Calculated properties

[DFT-r2SCAN] CuNiV2 in P21/m: unit cell volume (Z = 20) = 966.4 Å³
[PBE+D3(BJ)] HfCl4 in P2/c: unit cell volume = 272.7 Å³, number of atoms in the cell = 10
[r2SCAN+rVV10] NpLiRb2S4 in P2/m: conventional cell volume = 205.5 Å³, number of formula units Z = 1
[r2SCAN+rVV10] TlRbSe2 in R-3m: conventional cell volume (hexagonal axes, 12 atoms) = 359.6 Å³
[MACE-MPA-0 (machine-learned potential)] AgLaSi in I-4m2: unit cell volume = 287.1 Å³, number of formula units Z = 4
[r2SCAN+rVV10] Sn4Ca3Te7 in R3: cell volume V (hexagonal axes, 42 atoms) = 1352 Å³, volume per atom = 32.19 Å³
[revPBE] Au2Mn in I4/mmm: volume of the conventional unit cell (6 atoms) = 104.7 Å³
[DFT-r2SCAN] IrRu5Nb2 in Amm2: cell volume V = 233.2 Å³, number of formula units Z = 2
[DFT-PBEsol] Ga2In2P3Sb in Cmm2: unit cell volume = 394.9 Å³, number of formula units Z = 2, volume per atom = 24.68 Å³
[SevenNet-0 (machine-learned potential)] hexagonal U3O8: cell volume V (Z = 1) = 168.6 Å³
[DFT-r2SCAN] CsCl-type CsH: unit cell volume = 55.65 Å³, number of formula units Z = 1, volume per atom = 27.83 Å³
[PBEsol+U] Zn2HgPbS4 in R3m: cell volume (hexagonal axes) = 558.6 Å³, number of atoms in the cell = 24, volume per atom = 23.28 Å³